r2SCAN meta-GGA predicts that Sc2WO6 (P42/mnm) has an electronic permittivity by r2SCAN of 5.07.
r2SCAN meta-GGA predicts that tetragonal Ag1 Ga5 S8 (P4̄2m, tetragonal) has an electronic permittivity by r2SCAN of 5.62.
r2SCAN meta-GGA predicts that monoclinic Ba5 Cr1 N5 (C2/m, monoclinic) has an electronic permittivity by r2SCAN of 11.27.
r2SCAN meta-GGA gives orthorhombic Cd1 O2 Zn1 (Pna2₁, orthorhombic) an electronic permittivity by r2SCAN of 5.80.
r2SCAN meta-GGA predicts that Zn3In2F8 (C2/m) has an electronic permittivity by r2SCAN of 2.89.
r2SCAN meta-GGA predicts that orthorhombic LaInO3 (Pnma) has an electronic permittivity by r2SCAN of 4.48.
r2SCAN meta-GGA gives trigonal Al2 In1 Sb3 (P3m1, trigonal) an electronic permittivity by r2SCAN of 11.30.
r2SCAN meta-GGA predicts that ZnGaAsS (R3m) has an electronic permittivity by r2SCAN of 7.91.
r2SCAN meta-GGA gives rhombohedral Ga2 Hg1 Se2 (R3̄m, rhombohedral) an electronic permittivity by r2SCAN of 7.47.
r2SCAN meta-GGA predicts that orthorhombic Bi2 Cs2 S5 Zn1 (Pnma, orthorhombic) has an electronic permittivity by r2SCAN of 6.17.
r2SCAN meta-GGA predicts that monoclinic Ba2 Cu2 Hf1 S5 (C2/m, monoclinic) has an electronic permittivity by r2SCAN of 7.23.
r2SCAN meta-GGA gives chalcopyrite ZnSiAs2 (I-42d) an electronic permittivity by r2SCAN of 10.91. Experimentally, it has an electronic permittivity of 10.308 (in the basal plane).